[r2SCAN+rVV10] amorphous antimony-tellurium (13 at.% Sb and 87 at.% Te) (remark: a learned potential made the glass): harmonic vibrational heat capacity per unit mass at 100 K = 0.170 J g⁻¹ K⁻¹, harmonic vibrational heat capacity per unit mass at 150 K = 0.183 J g⁻¹ K⁻¹, harmonic vibrational heat capacity per unit mass at 200 K = 0.189 J g⁻¹ K⁻¹, harmonic vibrational heat capacity per unit mass at 250 K = 0.192 J g⁻¹ K⁻¹, harmonic vibrational heat capacity per unit mass at room temperature = 0.193 J g⁻¹ K⁻¹, harmonic vibrational heat capacity per unit mass at 400 K = 0.195 J g⁻¹ K⁻¹
[r2SCAN+rVV10] amorphous Al25.1Si12.4O62.5 (remark: a learned potential made the glass): mass density (ρ) = 2.842 g/cm^3, elastic modulus = 114.461 GPa, average number of nearest neighbors per cation = 4.277, mean bond distance = 1.747 angstrom, formation energy = -3.102 eV per atom
[r2SCAN meta-GGA] TlAgHfS3 [P2_1/m]: per-atom electron population of the occupied S(3p) states = 4.7, mean energy of the filled sulfur 3p states measured from the valence band edge = -2.71 eV
[DFT-LDA] α-lithium nitridovanadate, neutral nitrogen-on-lithium antisite (N_{Li}) (next to 4 Li, 4 N and 2 V), 48 atoms per supercell, pure elements as reference (remark: doubtful: it includes the strain energy of another functional's geometry): formation energy = 2.87 eV
[r2SCAN meta-GGA] YScCF2 [P3m1], absolute temperature 300 K: phonon thermal conductivity along the a axis = 5.6 W m⁻¹ K⁻¹, phonon thermal conductivity along b = 5.6 W m⁻¹ K⁻¹, phonon thermal conductivity parallel to c = 3.3 W m⁻¹ K⁻¹
[DFT (PBEsol)] Zr5FeZn4 [P4/mmm]: shear modulus (VRH average) = 36.79 GPa, polycrystalline Young's modulus (Hill) = 100.4 GPa, stiffness matrix element C11 = 169.2 GPa, stiffness matrix element C12 = 100.6 GPa, stiffness matrix element C13 = 104.4 GPa, stiffness matrix element C33 = 153.3 GPa
[r2SCAN meta-GGA] chalcopyrite zinc silicon arsenide [I-42d]: dimensionless Fröhlich hole–phonon coupling constant = 0.121, h⁺ polaron binding energy = 4.4 meV, effective LO phonon energy ħω_LO = 36 meV
[HSE06 hybrid DFT] Ni6SnTe2 [I4mm]: size of the largest magnetic moment inside any nickel atomic sphere = 0.87 μ_B
[PET-MAD-S 1.6 (machine-learned potential)] Mg2Zn2S3Se [Pm], uniaxial [010] strain of -0.8%: E(ε) − E(0) = 0.313 meV per atom, uniaxial stress (+ tensile, − compressive) = -0.575 GPa
[r2SCAN meta-GGA] La2Zn3Al [Fmmm]: per-atom electron population of the occupied Al(3p) states = 2.8, mean energy of the filled aluminum 3p states measured from the Fermi level = -1.57 eV
[HSE06 hybrid DFT] tetragonal silver thiogallate, (001) plane strained biaxially by -4.5%: theoretical minimum direct band gap = 2.257 eV [experiment: unstrained AgGaS2 (I-42d): band gap 2.6 eV]
[r2SCAN with HSE06 band edges] V on GaN (0001) (remark: this method failed its lab check): Schottky barrier height for electrons = 0.72 eV, Schottky barrier height for holes = 2.43 eV